Crystal  Space group  Case  Functional  Remark  Result
Co4PtGa5  P4/mmm  -  r2SCAN  -  formation energy -0.2 eV per atom
BaIr3Sn2  P6/mmm  -  r2SCAN  -  n(Ba 5p) per atom summed over filled states 6.0; normalized first moment of the occupied Ba 5p projected density of states about EF -13.12 eV; n(Ir 5d) per atom summed over filled states 8.3; normalized first moment of the occupied Ir 5d projected density of states about EF -2.30 eV; n(Sn 5s) per atom summed over filled states 1.4; normalized first moment of the occupied Sn 5s projected density of states about EF -8.35 eV
TaW3S5Se3  Cm  (100)-plane biaxial strain: +2%  vdW-DF-cx  -  average DOS within approximately ±0.4 eV of the Fermi level 0.244 states/eV per atom
CsSbO2  C2/c  -  r2SCAN shifted to the HSE06 gap  -  long-wavelength limit of the optical refractive index n∞ 1.87; high-frequency relative permittivity 3.50; index of refraction at 589 nm 1.93; zero-frequency electronic birefringence Δn(0) 0.140; birefringence value (Δn) at λ = 589 nm 0.158; V-number 20
glassy HfO2–La2O3 (78 mol% HfO2, 22 mol% La2O3)  -  -  r2SCAN+rVV10  a learned potential made the glass  harmonic specific heat at 100 K 0.132 J/g·K; harmonic specific heat at 150 K 0.190 J/g·K; harmonic specific heat at 200 K 0.234 J/g·K; harmonic specific heat at 250 K 0.265 J/g·K; harmonic specific heat at 300 K 0.288 J/g·K; harmonic specific heat at 400 K 0.316 J/g·K
FeCo2Rh  I-4m2  -  r2SCAN  -  average DOS within approximately ±0.2 eV of the Fermi level 0.703 states/eV per atom; average electron speed at the Fermi level 3.944 10⁵ m/s; spin polarisation in the vicinity of the Fermi level -58.44 %; largest atomic spin magnetic moment 3.078 Bohr magnetons
Ra2NBr  R-3m  -  r2SCAN+rVV10  -  atomic volume 32 Å³/atom
Na3Bi2Cl9  P321  -  r2SCAN+rVV10  -  average volume of sodium atoms by Bader partitioning 10.8 Å3; average volume of bismuth atoms by Bader partitioning 20.3 Å3; average volume of chlorine atoms by Bader partitioning 37.0 Å3
Al5P2As3  C2  -  PBEsol  -  minimum optical phonon frequency ω_min at the Γ point (imaginary modes negative) 116.2 cm^-1
Zn4P6ON12  I-43m  N vacancy  DD-RSH-CAM  further charges may be stable  E(+/-) - E_VBM 3.71 eV; E_CBM - E(+/-) 1.99 eV; E(-/2-) - E_VBM 5.57 eV; E_CBM - E(-/2-) 0.12 eV; E(2-/3-) - E_VBM 5.67 eV; E_CBM - E(2-/3-) 0.02 eV
La2CuAu4Al3  P-4m2  -  r2SCAN  -  ε′(633 nm) -5.1; imaginary part of the dielectric function at 633 nm 15
R-3m CuRhO2(01-12) on I41/amd HfSiO4(110)  -  -  r2SCAN+rVV10 with HSE06 band edges  -  VBO (CuRhO2 relative to HfSiO4) 2.99 eV; CBO (CuRhO2 relative to HfSiO4) -2.01 eV
Li4GaF7  F-43m  -  r2SCAN  -  E_above_hull 39 meV atom⁻¹; E_coh per atom 4.34 eV per atom; density 2.77 g/cm^3
Ti3PdN  Imma  -  r2SCAN  -  stiffness coefficient c11 320 GPa; stiffness coefficient c12 107 GPa; stiffness coefficient c13 155 GPa; stiffness coefficient c22 343 GPa; stiffness coefficient c23 123 GPa; stiffness coefficient c33 335 GPa
CaAg2  Cmcm  -  r2SCAN  -  Ca 3d partial density of states at the Fermi level per eV per Ca atom 0.48; Ag 4d partial density of states at the Fermi level per eV per Ag atom 0.035
Sr6IrBi2  P-62m  193Ir nuclear gamma resonance (NGR) spectrum  r2SCAN+rVV10  -  δIS (Ir, rel. to Ir metal) 1.34 mm/s